Q: What does r2SCAN+rVV10 give for a film of Au (001) on rock salt-structured KBr (110) (remark: this method failed a lab check: a work of adhesion's change between two substrates)?
A: The work of separation is 0.47 J/m², the work of adhesion (at most twice the metal's surface energy) is 0.47 J/m² and the contact angle is 131 degrees.

Q: What does r2SCAN with HSE06 band edges give for N on O's site in coesite (SiO2) (C2/c) (site 8f at 0.21 0.46 0.98, in the growth that favours it most)?
A: The formation energy with Fermi level at valence band top (charge 0) is 2.53 eV and the formation energy with Fermi level at valence band top (charge -1) is 6.11 eV.